Computed values

r2SCAN run on Ca2Ir4ZnGa3 (P-4m2, No. 115) finished: formation energy relative to the convex hull = 24 meV/atom, atomisation energy per atom = 4.85 eV per atom, DOS at EF = 0.36 per eV per atom, unrenormalized Sommerfeld coefficient γ0 = 8.4 mJ/(mol K²), mass density = 10.34 g/cm^3, formation energy with SOC = -0.565 eV per atom
r2SCAN+U+rVV10 run on NiCo5O12 (P-1, No. 2) finished: heat capacity Cv at 50 K = 22 J/(mol K), heat capacity Cv at 100 K = 72 J/(mol K), heat capacity Cv at 200 K = 203 J/(mol K), heat capacity Cv at 298 K = 297 J/(mol K), heat capacity Cv at 600 K = 401 J/(mol K), heat capacity Cv at 1000 K = 430 J/(mol K)
r2SCAN run on CoPt2 (P-3m1, No. 164) finished: formation energy relative to the convex hull = 40 meV/atom, atomisation energy per atom = 5.48 eV per atom, DOS at EF = 0.84 per eV per atom, unrenormalized Sommerfeld coefficient γ0 = 5.91 mJ/(mol K²), mass density = 17.56 g/cm^3, formation energy with SOC = -0.097 eV per atom
r2SCAN+U run on Ca2TaMoO6 (P2_1/c, No. 14) finished: entropy of lattice vibrations at 50 K = 9 J/(mol K), entropy of lattice vibrations at 100 K = 44 J/(mol K), entropy of lattice vibrations at 200 K = 127 J/(mol K), entropy of lattice vibrations at 298 K = 198 J/(mol K), entropy of lattice vibrations at 600 K = 350 J/(mol K), entropy of lattice vibrations at 1000 K = 472 J/(mol K)
PBEsol+DMFT run on ZrNbC2 (P-6m2, No. 187), under 5 GPa pressure finished: electronic specific-heat coefficient γ = 5.108 mJ/(mol K²)
r2SCAN run on ordered RhIn0.5Al0.5 (P4/mmm, No. 123) finished: formation energy relative to the convex hull = 25 meV/atom, atomisation energy per atom = 5.03 eV per atom, DOS at EF = 0.30 per eV per atom, unrenormalized Sommerfeld coefficient γ0 = 1.42 mJ/(mol K²), mass density = 9.72 g/cm^3
r2SCAN run on Ca2Mg3Zn3Ge3 (P-62m) finished: formation energy relative to the convex hull = 19 meV/atom, atomisation energy per atom = 2.76 eV per atom, DOS at EF = 0.22 per eV per atom, unrenormalized Sommerfeld coefficient γ0 = 5.7 mJ/(mol K²), mass density = 4.18 g/cm^3
r2SCAN run on Hf4TaC5 (R-3m, No. 166) finished: formation energy relative to the convex hull = 12 meV/atom, atomisation energy per atom = 8.17 eV per atom, DOS at EF = 0.18 per eV per atom, unrenormalized Sommerfeld coefficient γ0 = 4.3 mJ/(mol K²), mass density = 13.02 g/cm^3, formation energy with SOC = -1.025 eV per atom
r2SCAN run on Y5In2Bi (I4/mcm, No. 140) finished: formation energy relative to the convex hull = 38 meV/atom, atomisation energy per atom = 4.10 eV per atom, DOS at EF = 0.69 per eV per atom, unrenormalized Sommerfeld coefficient γ0 = 13.04 mJ/(mol K²), mass density = 6.28 g/cm^3, formation energy with SOC = -0.630 eV per atom
r2SCAN run on Ni5P4 (P6_3mc, No. 186) finished: formation energy relative to the convex hull = 0.0 meV/atom, atomisation energy per atom = 4.59 eV per atom, DOS at EF = 0.32 per eV per atom, unrenormalized Sommerfeld coefficient γ0 = 6.75 mJ/(mol K²), mass density = 6.46 g/cm^3
r2SCAN+rVV10 run on GaBi (C2/m, No. 12) finished: formation energy relative to the convex hull = 122 meV/atom, atomisation energy per atom = 2.67 eV per atom, DOS at EF = 0.40 per eV per atom, unrenormalized Sommerfeld coefficient γ0 = 1.86 mJ/(mol K²), mass density = 8.78 g/cm^3, formation energy with SOC = 0.129 eV per atom
r2SCAN run on Ca2PdAl3 (P63/mmc) finished: formation energy relative to the convex hull = 0.0 meV/atom, atomisation energy per atom = 3.77 eV per atom, DOS at EF = 0.36 per eV per atom, unrenormalized Sommerfeld coefficient γ0 = 5.10 mJ/(mol K²), mass density = 3.69 g/cm^3
r2SCAN+rVV10 run on a-Si19.1Sr10.3Al8.8O61.8 (remark: a learned potential made the glass) finished: lattice vibrational entropy at 300 K = 2.06 k_B per atom, zero-point energy = 89.4 meV/atom
PBEsol+DMFT run on CoIn2, thin film exposing the (101) face, t ≈ 8 Å, outermost Co atoms replaced with Fe finished: electronic specific-heat coefficient γ = 20.262 mJ/(mol K²)
PBEsol+DMFT run on ε-Fe3Ge, ε_[0001] = +2.4%, uniaxial finished: electronic specific-heat coefficient γ = 101.84 mJ/(mol K²)
r2SCAN run on La3MgNi8 (R3m, No. 160) finished: formation energy relative to the convex hull = 3 meV/atom, atomisation energy per atom = 4.49 eV per atom, DOS at EF = 0.51 per eV per atom, unrenormalized Sommerfeld coefficient γ0 = 14.5 mJ/(mol K²), mass density = 8.15 g/cm^3
r2SCAN run on Ca3Ni2Ge4 (C2/m) finished: formation energy relative to the convex hull = 40 meV/atom, atomisation energy per atom = 4.06 eV per atom, DOS at EF = 0.48 per eV per atom, unrenormalized Sommerfeld coefficient γ0 = 10.26 mJ/(mol K²), mass density = 4.96 g/cm^3
PBEsol+DMFT run on Ir3NiSi2 (I-42d, No. 122) finished: electronic specific-heat coefficient γ = 7.962 mJ/(mol K²)
PBEsol+DMFT run on (110) V3PdCu surface (I4mm, No. 107), 4.2 Å thick finished: electronic specific-heat coefficient γ = 22.270 mJ/(mol K²)
PBEsol+DMFT run on IrNi6Ag (P4/mmm) finished: electronic specific-heat coefficient γ = 44.624 mJ/(mol K²)
PBEsol+DMFT run on HfFeGe (I4/mmm), (100) surface, 3.7 Å film finished: electronic specific-heat coefficient γ = 24.213 mJ/(mol K²)
PBEsol+DMFT run on RuPd2Au6 (Immm, No. 71) finished: electronic specific-heat coefficient γ = 46.359 mJ/(mol K²)
harmonic phonons (r2SCAN+U, with PBEsol+U's Born charges) run on CuAl2O4 (I4_1/amd, No. 141) finished: phonon entropy at 298 K calculated with r²SCAN+U = 99.4 J/(mol K), vibrational heat capacity Cv at 298 K from r2SCAN+U harmonic phonons = 119.7 J/(mol K), wavenumber of the softest cell-doubling mode from r²SCAN+U (negative when imaginary) = 48 cm^-1, ω_upper/ω_lower of the lowest-lying phonon gap (r2SCAN+U, 1 if none) = 1, max. phonon frequency at q = 0 (r2SCAN+U, without NAC) = 771 cm^-1, largest imaginary phonon frequency (r2SCAN+U, reported as negative, 0 if none) = 0 cm^-1; vs experiment: CuAl2O4 (Fd-3m): standard entropy 111.3 J/(mol K) (298 K), heat capacity 127.09 J/(mol K) (298 K)
r2SCAN run on La2Ni3ZnAs4 (P-4m2, No. 115) finished: atomisation energy per atom = 4.35 eV per atom, DOS at EF = 0.40 per eV per atom, unrenormalized Sommerfeld coefficient γ0 = 9.3 mJ/(mol K²), mass density = 7.70 g/cm^3